Calculated properties

r2SCAN meta-GGA gives Fr5IrO6 [C2/m] a mean Bader charge (Fr) of 0.85 e, a mean Bader charge (Ir) of 2.36 e and a mean Bader charge (O) of -1.10 e. r²SCAN+rVV10 gives SrLa₅Bi₆ [C2/m, no. 12] a mean Bader charge (Sr) of 1.38 e, a mean Bader charge (La) of 1.55 e and a mean Bader charge (Bi) of -1.52 e. r2SCAN meta-GGA gives CdO [F-43m] a mean Bader charge (Cd) of 1.20 e and a mean Bader charge (O) of -1.20 e. r2SCAN meta-GGA gives FeCo₃Al₂ [P4/mmm, no. 123] a mean Bader charge (Fe) of 0.30 e, a mean Bader charge (Co) of -1.40 e and a mean Bader charge (Al) of 1.95 e. r2SCAN meta-GGA gives Hf₆CrSb₂ [P6̄2m, no. 189] a mean Bader charge (Hf) of 0.90 e, a mean Bader charge (Cr) of -1.71 e and a mean Bader charge (Sb) of -1.84 e. r²SCAN+rVV10 gives CaLaN [P3m1, no. 156] a mean Bader charge (N) of -1.86 e. r²SCAN+rVV10 gives VAsTe₄ [C2/m, no. 12] a mean Bader charge (V) of 1.14 e, a mean Bader charge (As) of 0.12 e and a mean Bader charge (Te) of -0.32 e. r²SCAN+rVV10 predicts that SrCaBiI [R3̄m, no. 166] has a mean Bader charge (Sr) of 1.50 e, a mean Bader charge (Ca) of 1.37 e, a mean Bader charge (Bi) of -2.06 e and a mean Bader charge (I) of -0.81 e.